First-principles data

PBE run on TiCd (P4/nmm) finished: density of states within about 0.2 eV of the Fermi energy = 0.611 states/eV per atom
HSEsol run on CsLuSiS4 (P212121) finished: computed minimum vertical gap between the valence and conduction bands = 4.00 eV, ρ_calc = 4.28 g cm⁻³, formation energy with respect to competing phases = -31 meV per atom
r2SCAN run on RaRhGe (Pnma) finished: total magnetic moment per atom = 0.00 μ_B/atom
PBEsol run on W2AgPt (Pmm2) finished: wavenumber of the lowest-lying optical phonon at the Brillouin zone centre (negative if imaginary) = 65.02 cm-1, λ = 0.341, mean free path le of conduction electrons at 300 K = 7.232 nm
PBEsol run on Ta2O5 (Pbam) finished: CBM effective mass = 0.72 m0
r2SCAN+rVV10 run on Ga2Al3Ge3Te4 (R-3m) finished: total magnetic moment per atom = 0.00 μ_B/atom
PBE run on KNbSe2 (P6_3/mmc) finished: ρ_calc = 5.17 g cm⁻³, formation energy with respect to competing phases = 29 meV per atom, cohesive energy = 4.28 eV per atom
PBEsol+DMFT at 600 K with U = 7.3 eV, paramagnetic run on Cs3V2Br9 (P6_3/mmc), u: 7.3, double counting: following, kelvin: 600 finished: paramagnetic DMFT band gap = 0.5 eV, maximum persistent local magnetic moment along one axis in the paramagnetic state (DMFT) = 2.1 Bohr magnetons, highest DMFT-calculated instantaneous local moment along the quantization axis = 2.31 Bohr magnetons
r2SCAN+rVV10 run on SrHBr (P4/nmm) finished: total magnetic moment per atom = 0.00 μ_B/atom
r2SCAN run on IrBi2 (Pnnm) finished: total magnetic moment per atom = 0.00 μ_B/atom
PBEsol run on AlBNAs (R3m), P = 2 GPa finished: wavenumber of the lowest-lying optical phonon at the Brillouin zone centre (negative if imaginary) = 150.0 cm-1, orientation-averaged phonon thermal conductivity at 300 K = 151.5 W/m-K, lattice thermal conductivity κ⊥ (normal to c) at 300 K = 177.6 W/m-K, c-axis component of the lattice thermal conductivity tensor at 300 K = 99.32 W/m-K, isotropic average of the lattice thermal conductivity tensor at 300 K in the absence of isotopic disorder = 152.9 W/m-K
PET-OMAD, anharmonic (SCPH) (on a structure that the potential relaxed and DFT didn't) run on Cs2NaBi (P6_3/mmc), temperature: 300 finished: lowest static mode wavenumber in the superlattice at 300 K from SCPH using a machine-learned force field = 15 cm-1, lowest static phonon frequency among unit-cell-doubling modes at 300 K from SCPH using a machine-learning interatomic potential = 15 cm-1, σ^A(300 K) from SCPH using an ML potential = 0.32, vibrational free energy F_vib at T = 300 K (SCPH, ML potential) = -99.7 meV per atom, onset temperature of phonon stability (SCPH, ML potential) = 0.0 K